Computed values

- tetragonal YPa2S3 (yttrium protactinium sulfide) [I4/mmm]: DFT (r2SCAN) energy above hull 0.0 meV/atom, cohesive energy 6.20 eV/atom, states at Fermi level 1.25 per eV per atom, unenhanced Sommerfeld coefficient 17.70 mJ/(mol K²), density 8.57 g/cm³, formation energy with spin-orbit coupling -1.926 eV/atom
- MnP-type PdSi [Pnma]: PBEsol+DMFT electronic heat capacity coefficient γ 1.100 mJ/(mol K²)
- Lu3Cu3Ga8 [Immm]: DFT (r2SCAN) energy above hull 1 meV/atom, cohesive energy 3.86 eV/atom, states at Fermi level 0.29 per eV per atom, unenhanced Sommerfeld coefficient 9.5 mJ/(mol K²), density 9.07 g/cm³
- tetragonal Sc-Mg-In compound Sc3Mg2In [P4/mmm]: DFT (r2SCAN) energy above hull 32 meV/atom, cohesive energy 3.21 eV/atom, states at Fermi level 0.82 per eV per atom, unenhanced Sommerfeld coefficient 11.64 mJ/(mol K²), density 3.61 g/cm³